Calculated properties

compound, space group, case, functional, result
ScSF, Pnma, -, r²SCAN, lowest optical phonon at the zone centre (negative if imaginary) 90.84 cm⁻¹; mean lattice thermal conductivity at 300 K 5.730 W/(m K); mean lattice thermal conductivity at 300 K with a single isotope of each element 5.739 W/(m K)
MgSe, R3m, -1.6% uniaxial strain along [1-100], PBEsol, lowest optical phonon at the zone centre (negative if imaginary) 45.65 cm⁻¹; mean lattice thermal conductivity at 300 K 13.02 W/(m K); lattice thermal conductivity across the c axis at 300 K 13.43 W/(m K); lattice thermal conductivity along the c axis at 300 K 12.20 W/(m K); mean lattice thermal conductivity at 300 K with a single isotope of each element 13.83 W/(m K)
MgCN2, R-3m, at 4 GPa, PBEsol, lowest optical phonon at the zone centre (negative if imaginary) 271.6 cm⁻¹
MgTaRu2, Fm-3m, -, r²SCAN, lowest optical phonon at the zone centre (negative if imaginary) 152.5 cm⁻¹